| Compound | Theory | T_C (4f magnetic moments excluded) [K] | Mean-field transition temperature T_MF without 4f moments [K] | Curie–Weiss temperature excluding 4f moments [K] | Spin-wave exchange stiffness D [meV Å²] | Exchange stiffness [pJ/m] |
|---|---|---|---|---|---|---|
| SmIG (Fe₅Sm₃O₁₂) | r²SCAN | 586 | 930 | -1040 | 863 | 7.0 |